Q: What does r2SCAN give for NaCeSn (P6_3/mmc)?
A: The E_form is -0.6 eV/atom.